compound Pt3Ga by r²SCAN -> volume change relative to the constituent elements -8.03 %, enthalpy of formation -185.2 kJ/mol, energy relative to competing phases -19.2 kJ/mol, Young's modulus (Y) 191 GPa, bulk modulus (K) 234 GPa, shear modulus 70 GPa
NiSn in which antimony replaces 5 of 10 tin atoms by r²SCAN -> volume change relative to the constituent elements -15.27 %, enthalpy of formation -0.2875 eV/atom, energy relative to competing phases -0.0236 eV/atom
Au9In4 in which zinc replaces 4 of 36 gold atoms by r²SCAN (remark: it fails the test of stability) -> volume change relative to the constituent elements -2.38 %, enthalpy of formation -0.1742 eV/atom, energy relative to competing phases 0.0326 eV/atom
AuAl2 in which nickel replaces 1 of 7 gold atoms by r²SCAN -> volume change relative to the constituent elements 9.51 %, enthalpy of formation -0.483 eV/atom, energy relative to competing phases 0.0088 eV/atom